Simulation summary

Calculations on the (100) surface of Ir5Rh4 (I4/mmm) (4.0 Å film) with PET-MAD-S 1.6 (machine-learned potential) yield a surface energy σ of 2.62 J m-2. Calculations on a (0 0 1) slab of Sr2GaTaO6 (#87) with r²SCAN yield a surface energy σ of 1.33 J m-2. Calculations on the (21-1) surface of La2PdCu5 (P21/m) with r²SCAN yield a surface energy σ of 1.10 J m-2. Calculations on a (10-10) slab of La3Ga5GeO14 (#150) with r²SCAN yield a surface energy σ of 1.09 J m-2. With LDA, we obtain for a (1 0 1) slab of Zr2Ge (#140) a surface energy σ of 2.15 J m-2. Calculations on a (0 1 0) slab of NaBiO2 (#15) with r²SCAN yield a surface energy σ of 0.22 J m-2. Calculations on a (0 1 0) slab of monoclinic ZnMoO4 (terminated by 2 O over Zn) with r²SCAN yield a surface energy σ of 0.40 J m-2. Calculations on the (101) surface of ZnSiSe3 (I-42d) with r2SCAN+rVV10 (remark: may be polar) yield a surface energy σ of 0.65 J m-2. Calculations on a (1 1 1) slab of Hf6NiAl2 (#40) (non-spin-polarized) with r²SCAN yield a surface energy σ of 2.08 J m-2. Calculations on a (1 1 0) slab of Zn2GaAsN4 (#31) with r²SCAN yield a surface energy σ of 1.40 J m-2. Calculations on a (2 2 1) slab of Hf2NbAl (#63) with r²SCAN yield a surface energy σ of 2.00 J m-2. With r²SCAN, we obtain for a (0 0 1) slab of Zr6ON2 (#58) (terminated by half a layer of Zr2O over Zr2N) a surface energy σ of 2.04 J m-2. Calculations on the (112) surface of Hf3GeO8 (I-42m) with r²SCAN yield a surface energy σ of 1.52 J m-2. With r²SCAN, we obtain for a (0 1 0) slab of ordered Sn0.25Ge0.25Si0.5 (#33) a surface energy σ of 1.03 J m-2. Calculations on the (100) surface of BaLa2Te4 (Pnma) with r²SCAN yield a surface energy σ of 0.46 J m-2. With r2SCAN+rVV10, we obtain for a (1 0 0) slab of ordered Hg0.5Cd0.5S (#31) (terminated by HgCdS2 over HgCdS2) a surface energy σ of 0.43 J m-2. With r²SCAN, we obtain for a (1 1 0) slab of LiMg2Tl (#225) (terminated by LiMg2Tl over LiMg2Tl) a surface energy σ of 0.56 J m-2. With r²SCAN, we obtain for a (1 0 1) slab of Ba5Bi3O (#140) a surface energy σ of 0.47 J m-2. Calculations on the (101) surface of ZrMoGe (Pnma) with r²SCAN yield a surface energy σ of 2.13 J m-2. With r²SCAN, we obtain for a (1 0 2) slab of K2BeH4 (#62) a surface energy σ of 0.33 J m-2. Calculations on a (10-10) slab of HfTaCN (#186) with r²SCAN yield a surface energy σ of 2.60 J m-2. With r2SCAN+rVV10, we obtain for a (0 0 1) slab of Sr2Ca2As2O (#139) a surface energy σ of 0.61 J m-2. Calculations on a (1 0 0) slab of Sr4Re6O19 (#197) with r²SCAN yield a surface energy σ of 1.07 J m-2. With HSE, we obtain for a (1 1 0) slab of Sr3Mg2 (#123) (thickness t = 11.8 Å) (remark: doubtful: it includes the strain energy of another functional's geometry) a surface energy σ of 0.45 J m-2.